According to r²SCANh, Zr3Al [Pm-3m] has a volume of the unit cell of 83.60 Å³ and a number of formula units Z of 1.
At the r²SCAN level, La3AgSn3 [C2/m] shows a volume of the conventional unit cell of 833.8 Å³ and a number of formula units Z of 4.
At the r²SCAN level, Y2AlSi3 [Imm2] shows a cell volume V of 235.2 Å³ and a number of atoms in the cell of 12.
According to r²SCAN+rVV10, Cs2RuCl5F [I4mm] has a unit cell volume (18 atoms) of 506.3 Å³ and a volume per atom of 28.13 Å³.
At the GGA-PBEsol level, Cu2AuGaSe4 [I-42m] shows a cell volume (16 atoms) of 348.9 Å³.
According to r²SCAN, Ag2MgSnS4 [Ama2] has a conventional cell volume of 763.6 Å³ and a number of formula units Z of 4.
According to GGA-PBEsol, Ga2NP [Cm] has a conventional cell volume of 367.4 Å³, a number of formula units Z of 6 and a volume per atom of 15.31 Å³.
At the r²SCAN level, CsCa3Pt [P21/c] shows a volume of the conventional unit cell (Z = 4) of 973.0 Å³.